With r²SCAN+rVV10, we obtain for ordered GeTe0.5Se0.5 in Pm, monoclinic (remark: without LO-TO splitting) a highest-frequency Γ mode without LO–TO splitting of 178 cm⁻¹.
With DFT (r2SCAN), we obtain for an Y-for-Ca substitution neighboring an Y-for-Ca substitution in calcium fluoride CaF2 in Fm-3m, cubic a pairing energy for (Y(Ca)–Y(Ca))²⁺ from Y(Ca)⁺ + Y(Ca)⁺ (energy released on pairing) of -0.51 eV.
Calculations on bcc Au with DFT (r2SCAN) yield a color coordinate L* of 88, a CIE a* of 3, a CIE 1976 b* coordinate of 19 and a CIELAB chroma of 19.
With r²SCAN+rVV10, we obtain for SnTe(100) deposited on YN(100) a work of separation W_sep of 0.731 J/m2, a d_min (film–substrate) of 2.21 Å and an interface dipole barrier of 0.975 eV.
Calculations on the zirconium palladium arsenide ZrPdAs2 in P4/nmm, tetragonal with DFT (r2SCAN) yield a Zr 4d PDOS at EF (states/eV/Zr atom) of 0.46, a Pd 4d PDOS at EF (states/eV/Pd atom) of 1.01, an As 4s PDOS at EF (states/eV/As atom) of 0.025 and an As 4p PDOS at EF (states/eV/As atom) of 0.36.
With HISS, we obtain for the calcium copper silicide CaCu3Si in I4mm, tetragonal (cell parameters taken from CaPt3Si) a calculated Eg of 0.00 eV.
Calculations on CaLa3Fe4C4 in I4mm with DFT (r2SCAN) yield a mean atomic volume of 16.8 Å^3/atom.
With r²SCAN+rVV10 with HSE06 band edges, we obtain for an AlN(10-10)/TeO2(101) stack a valence band offset Ev(AlN) − Ev(TeO2) of 0.395 eV and a conduction band offset Ec(AlN) − Ec(TeO2) of 1.91 eV.
With DFT (r2SCAN), we obtain for Nb5NiRu6 intermetallic in Immm, orthorhombic a R at λ = 450 nm of 62 %, a R at λ = 550 nm of 60 %, a R at λ = 633 nm of 60 % and a R at λ = 650 nm of 61 %.
Calculations on the hafnium tin sulfide HfSnS4 in P2/m, monoclinic with r²SCAN+rVV10 and r²SCAN yield a ν of the strongest IR band of 161 cm⁻¹, an IR intensity of the most intense mode of 1385 km/mol, a combined IR intensity of all vibrational modes of 3260 km/mol and a highest polar LO phonon frequency of 342 cm⁻¹.
With r²SCAN+U, we obtain for Li2Fe(PO4)2 in P-1 a Bader volume averaged over Li sites of 3.1 Å^3, a Bader volume averaged over Fe sites of 7.5 Å^3, a Bader volume averaged over P sites of 2.8 Å^3 and a Bader volume averaged over O sites of 15.1 Å^3.
Calculations on the cesium strontium neptunium oxide Cs2SrNpO6 in Fm-3m, cubic with DFT (r2SCAN) yield a bare Drude plasma energy of 0.79 eV, a lowest plasmon frequency of 0.80 eV, a transparency bandwidth above the plasmon resonance of 0.87 eV, an αs (opaque sample) of 82 %, a luminous transmittance T_lum for a 10 nm thin film of 84 % and an average interband ε₂ between 800 and 2500 nm of 0.44.
With hybrid DFT (HSE06), we obtain for the (01-12) face of FeIn(BO3)2 in R-3, rhombohedral (outermost layer half a layer of B2O2, subsurface 2 O, from the bulk band edges) a VBM depth below vacuum of 8.71 eV.
Calculations on LiCo(CO3)(PO4) in P21, monoclinic with r²SCAN+U yield a Co quadrupolar coupling constant CQ (absolute value) of 154 MHz, a position of the highest-frequency peak in the cobalt NQR spectrum of 32.8 MHz, an electric field gradient Vzz at C of 2.57 ×10²¹ V/m², an electric field gradient asymmetry η at the carbon nucleus of 0.72, an electric field gradient Vzz at P of 0.62 ×10²¹ V/m² and an electric field gradient asymmetry η at the phosphorus nucleus of 0.93.
Calculations on the zirconium selenide ZrSe2 in P-3m1, trigonal with HSE06+D3 yield a mean atomic volume of 23.8 Å^3/atom.
Calculations on ZrSeSBr2 in P-1, triclinic with r²SCAN+rVV10 yield an E_form of -1.34 eV atom⁻¹.